Crystal; Symmetry; Theory; Remark; Result
tetragonal Ga2BiAs; I-42d; Boltzmann equation in r2SCAN+rVV10; without scattering by electrons; "ratio of the best direction's lattice thermal conductivity to the worst's at 300 K by the Boltzmann equation in r2SCAN 1.10; lattice thermal conductivity in its worst direction at 300 K by the Boltzmann equation in r2SCAN 10.40 W/(m K); mean lattice thermal conductivity in r2SCAN with dispersion forces at 300 K 11.09 W/(m K)"
orthorhombic Zr3AuO; Cmcm; Boltzmann equation in r2SCAN; "without scattering by electrons; metallic, and in good metals electrons carry most of the heat; the lattice part leaves out scattering by electrons, so may be too high"; "ratio of the best direction's lattice thermal conductivity to the worst's at 300 K by the Boltzmann equation in r2SCAN 1.49; lattice thermal conductivity in its worst direction at 300 K by the Boltzmann equation in r2SCAN 3.55 W/(m K); mean lattice thermal conductivity in r2SCAN at 300 K 4.3 W/(m K)"
hexagonal CrMoSe2S2; P-6m2; Boltzmann equation in r2SCAN+rVV10; without scattering by spins; "ratio of the best direction's lattice thermal conductivity to the worst's at 300 K by the Boltzmann equation in r2SCAN 41.55; lattice thermal conductivity in r2SCAN with dispersion forces at 300 K in the worst direction 1.50 W/(m K); mean lattice thermal conductivity at 300 K by the Boltzmann equation in r2SCAN 42.06 W/(m K)"
orthorhombic Cs2MnTe2; Ibam; Boltzmann equation in r2SCAN+rVV10; without scattering by spins; "ratio of the best direction's lattice thermal conductivity to the worst's at 300 K by the Boltzmann equation in r2SCAN 2.56; lattice thermal conductivity in its worst direction at 300 K by the Boltzmann equation in r2SCAN 0.45 W/(m K); mean lattice thermal conductivity in r2SCAN with dispersion forces at 300 K 0.712 W/(m K)"